Calculated properties

According to PBEsol, CaRhNiGa2 (space group No. 119) has a ΔE_f of -0.6 eV/atom.
According to r2SCAN+rVV10, C14H15BrClN3O3 (space group No. 2) has an electric field gradient (EFG) V_zz at bromine nuclei of 75.6 ×10²¹ V/m², an asymmetry parameter of the electric field gradient at Br of 0.20, a Br quadrupolar coupling magnitude of 564 MHz, a highest NQR transition frequency for Br of 284 MHz, an electric field gradient (EFG) V_zz at chlorine nuclei of 36.4 ×10²¹ V/m² and an asymmetry parameter of the electric field gradient at Cl of 0.17.
At the r2SCAN level, Sr2CuOsO6 (space group No. 87) shows a net spin moment of 0.1 μ_B/atom.
According to r2SCAN+U, Cu3VO3 (space group No. 147) has a mean atomic volume of 11 Å3/atom.
According to r2SCAN, ScRhPdPt (space group No. 47) has a Fermi-level DOS including spin-orbit effects of 1.00 per eV per atom.
According to r2SCAN, NbMo3Ga2C2 (space group No. 156) has a rigidity modulus of 101 GPa, an elastic modulus (E) of 259 GPa, a Poisson ratio of 0.28, a mass per unit volume of 8.34 g cm⁻³, a bulk modulus −V(∂P/∂V) of 196 GPa and a universal anisotropy index A^U of 0.85.
At the r2SCAN+rVV10 level, Ra2VS4 (space group No. 11) shows a ΔE_f of -1.8 eV/atom.
According to r2SCAN, Ca2Rh2Ga3Sn (100) (space group No. 8) (outermost layer Ca, subsurface Sn) has a WF of 2.8 eV.
At the r2SCAN+U+rVV10 level, Co(OH)2 (space group No. 12) shows a mean atoms-in-molecules (AIM) basin volume for Co of 9.4 Å3, a mean atoms-in-molecules (AIM) basin volume for O of 13.1 Å3 and a mean atoms-in-molecules (AIM) basin volume for H of 1.9 Å3.
At the r2SCAN level, KGaF4 (space group No. 63) shows a number of electrons in occupied 2p states per F atom of 5.7 and a band center ε_2p − E_VBM of occupied F states of -1.28 eV.
According to r2SCAN, LiGd2RuO6 (space group P21/c) has a mean atomic volume of 12 Å3/atom.
At the r2SCAN+rVV10 level, K5NaO2Br2 (space group No. 38) shows an electron effective mass along a of 0.39 m_e, a m_e*[001] of 0.40 m_e and a m_e* along b of 0.40 m_e.
According to r2SCAN, GaRhF6 (space group No. 148) (temperature: 300 K) has a median mean free path of heat-carrying phonons of 45 nm, a median group velocity of heat-carrying phonons of 3.6 km s⁻¹ and a median phonon scattering time for heat-carrying modes of 12 ps.
At the r2SCAN level, K3PdRh3O8 (space group R-3m) shows a mean atoms-in-molecules (AIM) basin volume for K of 17.0 Å3, a mean atoms-in-molecules (AIM) basin volume for Pd of 11.8 Å3, a mean atoms-in-molecules (AIM) basin volume for Rh of 12.6 Å3 and a mean atoms-in-molecules (AIM) basin volume for O of 12.0 Å3.
At the r2SCAN+U level, V2WO8 (space group P212121) shows a ΔE_f of -2.2 eV/atom.
According to r2SCAN, LaAgAl3 (space group No. 119) has a ratio of absorption cross-section to particle volume for a small sphere suspended in water at wavelengths of 400 to 700 nm of 13 μm²/μm³ and a ratio of absorption cross-section to particle volume for a small sphere suspended in water at wavelengths of 700 to 1350 nm of 4.8 μm²/μm³.